First-principles data

[revTPSS] BaCuTeF (P4/nmm): unit-cell volume (8 atoms) = 179.7 Å³
[rev-vdW-DF2] VOCl (vanadium(III) oxychloride) (Pmmn, no. 59): unit-cell volume (Z = 2) = 97.11 Å³
[DFT-r2SCAN] Gd4RhCd (F-43m, no. 216): unit-cell volume = 2581 Å³, number of atoms in the cell = 96
[r2SCAN+D4] Ag2InGaTe4 (Fmm2): unit-cell volume = 1019 Å³, number of formula units Z = 4